Simulation summary

At the r²SCAN level, the (112) BaLa2MnS5 surface [I4/mcm, No. 140] (outermost layer half a layer of Mn2S2, subsurface S) shows a γ_surf of 0.65 J/m².

According to r2SCAN+rVV10, the (001) surface of Pt2GeTe [Pmc21] has a γ_surf of 0.63 J/m².

According to r2SCAN+rVV10, the (110) surface of CdGa2Al2SiSb6 [I-42d] has a γ_surf of 0.67 J/m².

At the r²SCAN level, the (111) Mn3FeTiN4 surface [Cmm2, No. 35] (remark: perhaps lowered by a distortion) shows a γ_surf of 1.17 J/m².

According to r²SCAN, the (0001) surface of Ce2N2Se [P-3m1] (ending in half a plane of Se over Ce) has a γ_surf of 1.05 J/m².

At the SevenNet-0 (machine-learned potential) level, the (110) surface of CoTi2Se4 [C2/m] (10.0 Å film) shows a γ_surf of 0.44 J/m².

According to r²SCAN, the (111) Ga4SnS4 surface [Pa-3, No. 205] has a γ_surf of 0.58 J/m².

At the r²SCAN level, the (104) Ni3RhGa4 surface [P4/mmm, No. 123] (nonmagnetic calculation) shows a γ_surf of 1.21 J/m².

At the r²SCAN level, the (101) Ta5B6 surface [Cmmm, No. 65] shows a γ_surf of 3.06 J/m².

According to r²SCAN, the (001) BaSrSn surface [Pnma, No. 62] has a γ_surf of 0.53 J/m².

According to r²SCAN, the (001) surface of Ca2Mg2As2O [I4/mmm] has a γ_surf of 0.53 J/m².

At the r²SCAN level, the (001) surface of Fe4Pd4Ni [I4/mmm] (3.6 Å film) shows a γ_surf of 1.93 J/m².

At the r²SCAN level, the (0001) MgCoO3 surface [R-3, No. 148] (18.0 Å thick film) shows a γ_surf of 1.07 J/m².

According to HSE06, the (11-20) TiCoSi4 surface [R-3m, No. 166] (5.4 Å thick film) (remark: doubtful: it includes the strain energy of another functional's geometry) has a γ_surf of 1.94 J/m².

At the r²SCAN level, the (02-21) PbZrO3 surface [R3m, No. 160] shows a γ_surf of 1.08 J/m².

At the r²SCAN level, the (001) BaCoN3 surface [C2/m, No. 12] (outermost layer N, subsurface N) shows a γ_surf of 0.35 J/m².

At the PBEsol level, the (100) TaIr2Cu surface [I4/mmm, No. 139] (4.0 Å thick film) shows a γ_surf of 3.05 J/m².

According to r2SCAN+rVV10, the (10-12) surface of K3BaCoHf4O12 [P3m1] (remark: may be polar) has a γ_surf of 1.14 J/m².

At the PBEsol level, the (010) Si2CGe surface [C2/m, No. 12] (3.5 Å thick film) shows a γ_surf of 0.69 J/m².

According to r²SCAN, the (100) Sr5Zn2 surface [C2/c, No. 15] (9.1 Å thick film) has a γ_surf of 0.45 J/m².

According to r2SCAN+rVV10, the (011) surface of SrLaAgSeS2 [Cmcm] (ending in Ag over S) has a γ_surf of 0.61 J/m².

According to r²SCAN, the (131) FeCo6Al5 surface [Cmmm, No. 65] has a γ_surf of 2.55 J/m².

At the r²SCAN level, the (01-13) Nb4V3Mn11 surface [P-3m1, No. 164] shows a γ_surf of 2.42 J/m².

According to r²SCAN, the (0001) Pd4Sb surface [R-3m, No. 166] has a γ_surf of 0.96 J/m².

According to r2SCAN+rVV10, the (001) Cu2HgSiS4 surface [I-42m, No. 121] (remark: may be polar) has a γ_surf of 1.37 J/m².

According to PBEsol+SOC, the (111) L12 Co3Pd surface (4.1 Å thick film) (remark: doubtful: it includes the strain energy of another functional's geometry) has a γ_surf of 2.14 J/m².

According to LDA, the (11-20) Cs2PbF6 surface [P-3m1, No. 164] (12.8 Å thick film) (remark: doubtful: it includes the strain energy of another functional's geometry) has a γ_surf of 0.29 J/m².

At the r2SCAN+rVV10 level, the (101) CdIn2GeAs4 surface [I-42m, No. 121] (outermost layer half a layer of Cd, subsurface As) shows a γ_surf of 0.86 J/m².

According to r²SCAN, the (111) B-Nb2O5 surface [C2/c, No. 15] (outermost layer O, subsurface O and O) has a γ_surf of 0.78 J/m².

According to r²SCAN, the (100) LaRu2Ge2 surface [I4/mmm, No. 139] (4.3 Å thick film) has a γ_surf of 1.76 J/m².

According to r²SCAN, the (001) surface of TaCoSi [Pnma] (ending in Co over Si) has a γ_surf of 3.13 J/m².

At the HSE06 level, the (100) surface of Mg5HfAu6 [C2/m] (7.0 Å film) (remark: doubtful: it includes the strain energy of another functional's geometry) shows a γ_surf of 0.87 J/m².